When Al₂As₄Ba₂Sr (space group C2/m) is calculated with r2SCAN+rVV10, the phonon cut-off frequency ν_max is 384 1/cm, the average phonon frequency ⟨ω⟩ is 154 1/cm, the Debye characteristic temperature from the first moment of the phonon spectrum is 295 K, the widest phononic band gap is 35 1/cm, the zero-point energy is 28.6 meV/atom and the constant-volume specific heat capacity at 298 K is 0.296 J/g·K.
We ran r2SCAN+U on bilayer Ruddlesden–Popper La₃Ni₂O₇ (space group Cmcm) (remark: may be too low, without LO-TO splitting) and found that its phonon cut-off frequency ν_max is 617 1/cm.
When Bi₄O₁₂Ti₃ (space group Cc) is calculated with r2SCAN, the phonon cut-off frequency ν_max is 876 1/cm, the highest longitudinal-optic mode frequency at the Brillouin zone centre is 876 1/cm, the average phonon frequency ⟨ω⟩ is 316 1/cm, the Debye characteristic temperature from the first moment of the phonon spectrum is 607 K, the widest phononic band gap is 0 1/cm and the zero-point energy is 58.8 meV/atom.
We ran r2SCAN on Sr7CaRh2O12 (space group R32) (remark: may be too low, without LO-TO splitting) and found that its phonon cut-off frequency ν_max is 583 1/cm.
When LuNbO₄ (space group P2/c) is calculated with r2SCAN, the phonon cut-off frequency ν_max is 854 1/cm, the highest longitudinal-optic mode frequency at the Brillouin zone centre is 841 1/cm, the average phonon frequency ⟨ω⟩ is 365 1/cm, the Debye characteristic temperature from the first moment of the phonon spectrum is 700 K, the widest phononic band gap is 0 1/cm and the zero-point energy is 67.9 meV/atom.
When Rb3MnH5 (space group I4/mcm) is calculated with r2SCAN, the phonon cut-off frequency ν_max is 1413 1/cm, the highest longitudinal-optic mode frequency at the Brillouin zone centre is 1408 1/cm, the average phonon frequency ⟨ω⟩ is 433 1/cm, the Debye characteristic temperature from the first moment of the phonon spectrum is 831 K, the widest phononic band gap is 631 1/cm and the zero-point energy is 80.6 meV/atom.
When Co₅PtS₈ (space group F4̄3m) is calculated with r2SCAN, the phonon cut-off frequency ν_max is 442 1/cm, the average phonon frequency ⟨ω⟩ is 258 1/cm, the Debye characteristic temperature from the first moment of the phonon spectrum is 495 K, the widest phononic band gap is 6 1/cm, the zero-point energy is 48.0 meV/atom and the constant-volume specific heat capacity at 298 K is 0.407 J/g·K.
When Li2CaHfF8 (space group I-4) is calculated with r2SCAN, the phonon cut-off frequency ν_max is 603 1/cm, the highest longitudinal-optic mode frequency at the Brillouin zone centre is 602 1/cm, the average phonon frequency ⟨ω⟩ is 306 1/cm, the Debye characteristic temperature from the first moment of the phonon spectrum is 586 K, the widest phononic band gap is 24 1/cm and the zero-point energy is 56.9 meV/atom.
When ordered Sr₀.₅Ca₀.₅P (space group P6̄2m) is calculated with r2SCAN+rVV10, the phonon cut-off frequency ν_max is 428 1/cm, the average phonon frequency ⟨ω⟩ is 193 1/cm, the Debye characteristic temperature from the first moment of the phonon spectrum is 370 K, the widest phononic band gap is 77 1/cm, the zero-point energy is 35.8 meV/atom and the constant-volume specific heat capacity at 298 K is 0.485 J/g·K.
When Ba2Cu2ThSe5 (space group C2/m) is calculated with r2SCAN+rVV10, the phonon cut-off frequency ν_max is 219 1/cm, the highest longitudinal-optic mode frequency at the Brillouin zone centre is 219 1/cm, the average phonon frequency ⟨ω⟩ is 119 1/cm, the Debye characteristic temperature from the first moment of the phonon spectrum is 228 K, the widest phononic band gap is 0 1/cm and the zero-point energy is 22.1 meV/atom.
When AlBLi₂O₄ (space group P2₁/c) is calculated with r2SCAN, the phonon cut-off frequency ν_max is 1473 1/cm, the highest longitudinal-optic mode frequency at the Brillouin zone centre is 1473 1/cm, the average phonon frequency ⟨ω⟩ is 530 1/cm, the Debye characteristic temperature from the first moment of the phonon spectrum is 1018 K, the widest phononic band gap is 184 1/cm and the zero-point energy is 98.6 meV/atom.
We ran r2SCAN on Ag2Mn3S6 (space group C2/m) and found that its phonon cut-off frequency ν_max is 337 1/cm, its average phonon frequency ⟨ω⟩ is 185 1/cm, its Debye characteristic temperature from the first moment of the phonon spectrum is 355 K, its widest phononic band gap is 0 1/cm, its zero-point energy is 34.4 meV/atom and its constant-volume specific heat capacity at 298 K is 0.442 J/g·K.
When BiCd₂O₆Sb (space group R3) is calculated with r2SCAN, the phonon cut-off frequency ν_max is 660 1/cm, the average phonon frequency ⟨ω⟩ is 291 1/cm, the Debye characteristic temperature from the first moment of the phonon spectrum is 558 K, the widest phononic band gap is 21 1/cm, the zero-point energy is 54.1 meV/atom and the constant-volume specific heat capacity at 298 K is 0.315 J/g·K.
When ordered Mg₀.₅Cd₀.₅SnP₂ (space group I4̄) is calculated with r2SCAN+rVV10, the phonon cut-off frequency ν_max is 378 1/cm, the highest longitudinal-optic mode frequency at the Brillouin zone centre is 378 1/cm, the average phonon frequency ⟨ω⟩ is 218 1/cm, the Debye characteristic temperature from the first moment of the phonon spectrum is 418 K, the widest phononic band gap is 58 1/cm and the zero-point energy is 40.6 meV/atom.
When Cd4Te3Se (space group R3m) is calculated with r2SCAN+rVV10, the phonon cut-off frequency ν_max is 192 1/cm, the highest longitudinal-optic mode frequency at the Brillouin zone centre is 192 1/cm, the average phonon frequency ⟨ω⟩ is 106 1/cm, the Debye characteristic temperature from the first moment of the phonon spectrum is 203 K, the widest phononic band gap is 0 1/cm and the zero-point energy is 19.6 meV/atom.
We ran r2SCAN+rVV10 on Ag₂CdSSiTe₃ (space group Cm) and found that its phonon cut-off frequency ν_max is 480 1/cm, its highest longitudinal-optic mode frequency at the Brillouin zone centre is 480 1/cm, its average phonon frequency ⟨ω⟩ is 143 1/cm, its Debye characteristic temperature from the first moment of the phonon spectrum is 275 K, its widest phononic band gap is 106 1/cm and its zero-point energy is 26.6 meV/atom.